Computed values

Formula, Symmetry, Theory, Result
Ag₅CuF₈, No. 8, r2SCAN+U, mean Bader charge (Ag) 0.86 e; mean Bader charge (Cu) 1.41 e; mean Bader charge (F) -0.71 e
RbLuTe₄, No. 125, r2SCAN+rVV10, mean Bader charge (Rb) 0.79 e; mean Bader charge (Lu) 1.78 e; mean Bader charge (Te) -0.64 e
RbScIn₂Br₆, No. 148, r2SCAN+rVV10, mean Bader charge (Rb) 0.85 e; mean Bader charge (Sc) 1.92 e; mean Bader charge (In) 0.73 e; mean Bader charge (Br) -0.71 e
Nb₅S₄, No. 87, r²SCAN, mean Bader charge (Nb) 0.97 e; mean Bader charge (S) -1.22 e
LaMgNiCd, No. 36, r²SCAN, mean Bader charge (La) 1.19 e; mean Bader charge (Mg) 1.33 e; mean Bader charge (Ni) -1.47 e; mean Bader charge (Cd) -1.05 e
Tm₂Te₅O₁₃, No. 2, r2SCAN+rVV10, mean Bader charge (Tm) 2.28 e; mean Bader charge (Te) 2.41 e; mean Bader charge (O) -1.28 e
TiPd₅Cu₄, No. 123, r²SCAN, mean Bader charge (Ti) 1.55 e; mean Bader charge (Pd) -0.47 e; mean Bader charge (Cu) 0.20 e
Ti3Pd2Cu, Cmmm, r²SCAN, mean Bader charge (Ti) 1.18 e; mean Bader charge (Pd) -1.35 e; mean Bader charge (Cu) -0.83 e